Q: What does HSE06+D3 give for Na3VOS3 (R3m)?
A: The unit-cell volume (hexagonal axes) is 444.7 Å³ and the number of atoms in the cell is 24.